First-principles data

| Compound | Symmetry | Functional | Remark | Result |
|---|---|---|---|---|
| ZnSc$_6$S$_4$ | Cmcm, no. 63 | r²SCAN | - | elastic modulus c$_{44}$ 40.2 GPa; elastic modulus c$_{55}$ 54.6 GPa; elastic modulus c$_{66}$ 84.2 GPa |
| beta-Li$_5$AlO$_4$ | - | r²SCAN | - | elastic modulus c$_{11}$ 168 GPa; elastic modulus c$_{12}$ 46.6 GPa; elastic modulus c$_{13}$ 52.4 GPa; elastic modulus c$_{22}$ 165 GPa; elastic modulus c$_{23}$ 48.3 GPa; elastic modulus c$_{33}$ 160 GPa |
| Sc$_4$Ru$_7$Ge$_6$ | Im-3m, no. 229 | r²SCAN | - | elastic modulus c$_{11}$ 288 GPa; elastic modulus c$_{12}$ 118 GPa; elastic modulus c$_{44}$ 83.8 GPa |
| ordered Sc$_3$PSe$_{1.5}$S$_{0.5}$ | C2/m, no. 12 | r²SCAN | - | elastic modulus c$_{46}$ -8.8 GPa |
| Y$_2$PdSn | P2$_1$/m, no. 11 | r²SCAN | - | elastic modulus c$_{11}$ 136 GPa; elastic modulus c$_{12}$ 59.9 GPa; elastic modulus c$_{13}$ 38.0 GPa; elastic modulus c$_{22}$ 117 GPa; elastic modulus c$_{23}$ 75.4 GPa; elastic modulus c$_{33}$ 101 GPa |
| Hf3ZrCN3 | Pm-3m | r²SCAN | - | elastic modulus c$_{11}$ 575 GPa; elastic modulus c$_{12}$ 117 GPa; elastic modulus c$_{44}$ 160 GPa |
| Ti2TaNb2B6 | Cmmm | r²SCAN | - | elastic modulus c$_{11}$ 580 GPa; elastic modulus c$_{12}$ 102 GPa; elastic modulus c$_{13}$ 151 GPa; elastic modulus c$_{22}$ 543 GPa; elastic modulus c$_{23}$ 130 GPa; elastic modulus c$_{33}$ 489 GPa |
| C$_{14}$H$_{14}$N$_2$O | P-1, no. 2 | r2SCAN+rVV10 | - | elastic modulus c$_{24}$ -2.1 GPa; elastic modulus c$_{25}$ -0.3 GPa; elastic modulus c$_{26}$ -9.2 GPa; elastic modulus c$_{34}$ 1.2 GPa; elastic modulus c$_{35}$ -0.8 GPa; elastic modulus c$_{36}$ -1.4 GPa |
| Ba$_2$CaB$_6$O$_{12}$ | R-3c, no. 167 | r²SCAN | - | elastic modulus c$_{11}$ 156 GPa; elastic modulus c$_{12}$ 52.5 GPa; elastic modulus c$_{13}$ 26.8 GPa; elastic modulus c$_{33}$ 56.8 GPa; elastic modulus c$_{44}$ 6.4 GPa; elastic modulus c$_{14}$ 4.7 GPa |
| Ca$_4$PdGa$_3$ | Pmm2, no. 25 | r²SCAN | - | elastic modulus c$_{44}$ 23.3 GPa; elastic modulus c$_{55}$ 24.7 GPa; elastic modulus c$_{66}$ 32.6 GPa |
| BaLaAuTeSe$_2$ | Cmcm, no. 63 | r2SCAN+rVV10 | elastically unstable | elastic modulus c$_{11}$ 96.6 GPa; elastic modulus c$_{12}$ 32.2 GPa; elastic modulus c$_{13}$ 13.8 GPa; elastic modulus c$_{22}$ 52.1 GPa; elastic modulus c$_{23}$ 22.7 GPa; elastic modulus c$_{33}$ 71.0 GPa |
| Pb3ZrTi2O9 | Pmm2 | r²SCAN | - | elastic modulus c$_{11}$ 220 GPa; elastic modulus c$_{12}$ 90.5 GPa; elastic modulus c$_{13}$ 78.5 GPa; elastic modulus c$_{22}$ 233 GPa; elastic modulus c$_{23}$ 77.0 GPa; elastic modulus c$_{33}$ 70.4 GPa |
| CaCu4Ag | F-43m | r²SCAN | - | elastic modulus c$_{11}$ 144 GPa; elastic modulus c$_{12}$ 77.5 GPa; elastic modulus c$_{44}$ 36.6 GPa |
| CaCuSbSe3 | P21/m | r²SCAN | - | elastic modulus c$_{46}$ -0.2 GPa |
| CaFeNiP2 | I-4m2 | r²SCAN | - | elastic modulus c$_{11}$ 227 GPa; elastic modulus c$_{12}$ 33.1 GPa; elastic modulus c$_{13}$ 39.9 GPa; elastic modulus c$_{33}$ 57.4 GPa; elastic modulus c$_{44}$ 77.1 GPa; elastic modulus c$_{66}$ 64.4 GPa |
| Ba₂ErCu₃O₆ | P4/mmm | r²SCAN | - | elastic modulus c$_{11}$ 244 GPa; elastic modulus c$_{12}$ 114 GPa; elastic modulus c$_{13}$ 53.5 GPa; elastic modulus c$_{33}$ 119 GPa; elastic modulus c$_{44}$ 27.3 GPa; elastic modulus c$_{66}$ 89.0 GPa |
| Ni2PtSe4 | P-1 | r²SCAN | - | elastic modulus c$_{11}$ 155 GPa; elastic modulus c$_{12}$ 69.2 GPa; elastic modulus c$_{13}$ 72.0 GPa; elastic modulus c$_{22}$ 147 GPa; elastic modulus c$_{23}$ 61.7 GPa; elastic modulus c$_{33}$ 111 GPa |
| beta-Zr$_2$N$_2$S | - | r²SCAN | - | elastic modulus c$_{11}$ 281 GPa; elastic modulus c$_{12}$ 150 GPa; elastic modulus c$_{13}$ 101 GPa; elastic modulus c$_{33}$ 274 GPa; elastic modulus c$_{44}$ 82.1 GPa |
| SrMg9Ga2 | I41/amd | r²SCAN | - | elastic modulus c$_{11}$ 71.4 GPa; elastic modulus c$_{12}$ 26.8 GPa; elastic modulus c$_{13}$ 21.7 GPa; elastic modulus c$_{33}$ 73.3 GPa; elastic modulus c$_{44}$ 19.8 GPa; elastic modulus c$_{66}$ 25.0 GPa |
| La5InTe4 | I4/m | r2SCAN+rVV10 | - | elastic modulus c$_{16}$ 23.3 GPa |
| CaPd$_2$InGa | P4/nmm, no. 129 | r²SCAN | - | elastic modulus c$_{11}$ 101 GPa; elastic modulus c$_{12}$ 67.3 GPa; elastic modulus c$_{13}$ 87.0 GPa; elastic modulus c$_{33}$ 115 GPa; elastic modulus c$_{44}$ 21.3 GPa; elastic modulus c$_{66}$ 16.0 GPa |
| Cd(N$_2$H$_5$)$_2$(SO$_4$)$_2$ | P-1, no. 2 | r2SCAN+rVV10 | - | elastic modulus c$_{11}$ 84.4 GPa; elastic modulus c$_{12}$ 38.2 GPa; elastic modulus c$_{13}$ 26.4 GPa; elastic modulus c$_{22}$ 54.7 GPa; elastic modulus c$_{23}$ 27.3 GPa; elastic modulus c$_{33}$ 71.1 GPa |
| Sc3TiIn4 | P4/mmm | r²SCAN | - | elastic modulus c$_{11}$ 132 GPa; elastic modulus c$_{12}$ 43.6 GPa; elastic modulus c$_{13}$ 53.5 GPa; elastic modulus c$_{33}$ 129 GPa; elastic modulus c$_{44}$ 64.5 GPa; elastic modulus c$_{66}$ 46.0 GPa |
| Ca$_2$Ni$_2$In | Immm, no. 71 | r²SCAN | - | elastic modulus c$_{44}$ 22.8 GPa; elastic modulus c$_{55}$ 30.0 GPa; elastic modulus c$_{66}$ 34.2 GPa |